{"formula": "In2AlGaP3As", "sg": "Amm2", "xc": "AM05", "unit cell volume (16 atoms) [Å³]": 374.7}
{"formula": "TiNbNi2Zn2", "sg": "P-3m1", "xc": "PBEsol", "unit cell volume (6 atoms) [Å³]": 79.02, "volume per atom [Å³]": 13.17}
{"formula": "TiNbCo4", "sg": "F-43m", "xc": "r²SCAN", "remark": "doubtful", "unit cell volume (Z = 4) [Å³]": 303.7, "volume per atom [Å³]": 12.65}
{"formula": "LaAuGa2", "sg": "R-3m", "xc": "r²SCAN", "unit cell volume (hexagonal axes, Z = 3) [Å³]": 266.5}
{"formula": "ZrRhPt6", "sg": "P4/mmm", "xc": "r²SCAN", "unit cell volume [Å³]": 125.4, "number of formula units Z": 1}
{"formula": "Cd3Zn3SeTe5", "sg": "P3m1", "xc": "PET-MAD-S 1.6+D3(BJ) (machine-learned potential)", "unit cell volume [Å³]": 362.2, "number of atoms in the cell": 12}
{"formula": "RbKHgSe", "sg": "I-4m2", "xc": "BEEF-vdW", "unit cell volume (8 atoms) [Å³]": 292.7, "volume per atom [Å³]": 36.59}
{"formula": "In2SnGeO7", "sg": "Cm", "xc": "MACE-MPA-0 (machine-learned potential)", "unit cell volume (22 atoms) [Å³]": 315.3}
{"formula": "MgS", "sg": "F-43m", "xc": "r²SCAN+rVV10", "unit cell volume [Å³]": 180.1, "number of formula units Z": 4}
{"formula": "Li3Ca3SbAs2", "sg": "P-62m", "xc": "r²SCAN", "unit cell volume [Å³]": 197.8, "number of atoms in the cell": 9}
{"formula": "Mg(IO3)2", "sg": "P3", "xc": "r²SCAN+rVV10", "unit cell volume (Z = 1) [Å³]": 125.1, "volume per atom [Å³]": 13.90}
{"formula": "Sc2CuInO5", "sg": "P3m1", "xc": "r²SCAN+rVV10", "unit cell volume (Z = 1) [Å³]": 109.4}